First-principles data

Q: What does r²SCAN give for BeAlF5 [C2/c]?
A: The electric field gradient (EFG) Vzz at beryllium nuclei is 0.074 ×10²¹ V/m², the EFG asymmetry parameter η at the Be site is 0.92, the Be quadrupolar coupling constant CQ (absolute value) is 0.095 MHz, the highest Be NQR frequency is 0.054 MHz, the electric field gradient (EFG) Vzz at aluminum nuclei is 0.39 ×10²¹ V/m² and the EFG asymmetry parameter η at the Al site is 0.42.